Formula  Symmetry  Method  Hole mass (at 17° from [101]) [m_e]  Hole mass (along b) [m_e]  Hole mass (at 11° from [10−1]) [m_e]
CaRb2S4Th  P2/m  r2SCAN+rVV10  0.95  1.5  3.2